Simulation summary

At the r2SCAN level, ZnIr2Zr (space group P4/mmm) shows an ε2^inter(3 eV) of 29 and an ε2^inter(5 eV) of 13.

At the r2SCAN level, AuSc4C2S (space group P-6m2) shows an ε2^inter(0.5 eV) of 10, an ε2^inter(0.75 eV) of 13, an ε2^inter(1 eV) of 8.6, an ε2^inter(1.25 eV) of 5.5, an ε2^inter(1.5 eV) of 4.2 and an ε2^inter(2 eV) of 16.

At the r2SCAN level, ordered Ta1.5Nb1.5Ir (space group R32) shows an ε2^inter(0.5 eV) of 86, an ε2^inter(0.75 eV) of 68, an ε2^inter(1 eV) of 61, an ε2^inter(1.25 eV) of 39, an ε2^inter(1.5 eV) of 41 and an ε2^inter(2 eV) of 38.

According to r2SCAN, SnNi12Sb3 (space group P4/mmm) has an ε2^inter(3 eV) of 8.7 and an ε2^inter(5 eV) of 8.9.

At the r2SCAN+rVV10 level, FrPdTe (space group C2/m) shows an ε2^inter(3 eV) of 3.0 and an ε2^inter(5 eV) of 5.0.

At the r2SCAN level, Al3PdCa (space group I4mm) shows an ε2^inter(0.5 eV) of 38, an ε2^inter(0.75 eV) of 33, an ε2^inter(1 eV) of 34, an ε2^inter(1.25 eV) of 28, an ε2^inter(1.5 eV) of 24 and an ε2^inter(2 eV) of 14.

At the r2SCAN level, Ag7Te (space group Fm-3m) shows an ε2^inter(0.5 eV) of 78, an ε2^inter(0.75 eV) of 85, an ε2^inter(1 eV) of 56, an ε2^inter(1.25 eV) of 44, an ε2^inter(1.5 eV) of 30 and an ε2^inter(2 eV) of 11.

At the r2SCAN+rVV10 level, ScY2Ca3Te6 (space group C2/m) shows an ε2^inter(3 eV) of 3.2 and an ε2^inter(5 eV) of 9.2.

At the r2SCAN level, ZnNb2Ta (space group P4/mmm) shows an ε2^inter(3 eV) of 19 and an ε2^inter(5 eV) of 12.

According to r2SCAN, CaLaMgZn (space group F-43m) has an ε2^inter(3 eV) of 6.1 and an ε2^inter(5 eV) of 4.6.

According to r2SCAN, W4NbSi10 (space group I4/mmm) has an ε2^inter(3 eV) of 23 and an ε2^inter(5 eV) of 23.

At the r2SCAN level, Cr2W3V (space group P4/mmm) shows an ε2^inter(3 eV) of 24 and an ε2^inter(5 eV) of 23.